First-principles data

With r²SCAN+rVV10, we obtain for the (101) surface of In4SbSe3 in I4/mmm an E_vac − EF of 4.3 eV.
With r²SCAN+rVV10, we obtain for the (001) facet of GaY3S in Cmcm (terminated by half a layer of YGa, with Y beneath) an E_vac − EF of 3.4 eV.
With DFT-r2SCAN, we obtain for the (001) surface of Sr4Ca3Mg in P4/mmm (ending in Sr over Ca, Sr, Ca, Sr and Mg) an E_vac − EF of 2.6 eV.
Calculations on the (10-10) surface of FrSnAs in P63mc (14.6 Å film) with HISS+SOC (remark: doubtful) yield an E_vac − EF of 2.9 eV.
Calculations on the (010) facet of In2Zn4Zr3 in C2/m (film 8.8 angstroms in thickness) with DFT-r2SCAN yield an E_vac − EF of 4.4 eV.
Calculations on the (101) facet of Cr3W2V in P4/mmm (film 11.2 angstroms in thickness) with DFT-r2SCAN yield an E_vac − EF of 4.0 eV.
With DFT-r2SCAN, we obtain for the (110) facet of Ta4ScC4 in I4/m (TaC-terminated, with C beneath) an E_vac − EF of 3.6 eV.
Calculations on the (010) surface of PtSeTe in C2/m (6.0 Å film) with DFT-r2SCAN yield an E_vac − EF of 5.3 eV.
Calculations on the (110) facet of Ru3Nb5 in P4/mmm (film 11.2 angstroms in thickness) with WC yield an E_vac − EF of 3.9 eV.
Calculations on the (010) facet of LaCrSb3 (lanthanum chromium triantimonide) in Pbcm (Sb-terminated, with half a layer of La2Sb2 and Sb beneath) with r²SCAN+rVV10 yield an E_vac − EF of 4.2 eV.
With DFT (LDA), we obtain for the (210) surface of ZrNi4Sb2 in P42/mnm (no spin) an E_vac − EF of 4.3 eV.
With DFT-r2SCAN, we obtain for the (100) surface of EuSi6 in Cmcm (ending in EuSi6 over EuSi6) an E_vac − EF of 4.1 eV.
Calculations on the (001) facet of CuMn3P4O16 in Pm (O-terminated, with P, O, 2 O and Mn beneath) with DFT-r2SCAN (remark: The work function lies outside the usual range, so it may be wrong) yield an E_vac − EF of 9.2 eV.
With DFT-r2SCAN, we obtain for the (111) facet of Be22W in Fd-3m (terminated by 6 Be, with 3 Be beneath) an E_vac − EF of 4.7 eV.
With DFT-r2SCAN, we obtain for the (111) facet of RhNi2Sc6 in Immm (spin-unpolarized) an E_vac − EF of 3.6 eV.
With DFT-r2SCAN, we obtain for the (10-10) facet of Rh3W in P63/mmc (terminated by 2 Rh, with WRh beneath) an E_vac − EF of 4.8 eV.
Calculations on the (001) facet of Cr3Sc2Si4 in P41212 (Sc-terminated, with Si beneath) with DFT-r2SCAN yield an E_vac − EF of 3.8 eV.
With DFT-r2SCAN, we obtain for the (001) facet of Fe2ZrSi2 in I4/mmm (Si-terminated, with 2 Fe beneath) an E_vac − EF of 4.6 eV.
Calculations on the (001) facet of Ag3Au2 in C2/m (film 4.5 angstroms in thickness) with DFT-HSE06 yield an E_vac − EF of 4.4 eV.
With DFT-r2SCAN, we obtain for the (20-1) facet of Y2GeP in C2/m an E_vac − EF of 3.1 eV.
Calculations on the (010) facet of MnGdB4 in Pbam with DFT-r2SCAN yield an E_vac − EF of 4.2 eV.
Calculations on the (112) surface of HfWSi in Pnma with DFT-r2SCAN yield an E_vac − EF of 4.3 eV.
With r²SCAN+SOC, we obtain for the (110) facet of MoV2Nb in P4/mmm (film 4.3 angstroms in thickness) an E_vac − EF of 4.5 eV.
With DFT-r2SCAN, we obtain for the (10-11) facet of 3R-calcium disilicide (Si-terminated, with Ca beneath) an E_vac − EF of 4.1 eV.
Calculations on the (011) facet of Al3Cu3Zr2Sc in Amm2 (Zr-terminated, with Cu beneath) with DFT-r2SCAN yield an E_vac − EF of 3.5 eV.
Calculations on the (100) facet of Zn3AuSr in I4mm (film 8.5 angstroms in thickness) with DFT-PBEsol yield an E_vac − EF of 3.5 eV.
With DFT-r2SCAN, we obtain for the (041) surface of MnPd7 in Cmmm (ending in MnPd7 over MnPd7) an E_vac − EF of 5.0 eV.
Calculations on the (110) facet of Zn3YCa2 in P4/mmm (film 5.0 angstroms in thickness) with DFT-HSE06 yield an E_vac − EF of 3.1 eV.
With DFT-PBEsol, we obtain for the (101) surface of Pd5Cu4 in I4/mmm (13.4 Å film) an E_vac − EF of 5.0 eV.
Calculations on the (111) surface of Rh2CuGe in Fm-3m (ending in half a plane of Ge over Rh) with DFT-r2SCAN yield an E_vac − EF of 4.7 eV.
Calculations on Sb_Pt (site 3 of 4) in a sheet of Pt4S3Se5 (on 1 of 12 sublattice sites) with BEEF-vdW (remark: doubtful) yield an E_vac − EF of 4.7 eV.
Calculations on a sheet of ZnSnO3 (two layers, turned 180°, O over a deeper O) with rev-vdW-DF2 (remark: doubtful) yield an E_vac − EF of 5.7 eV.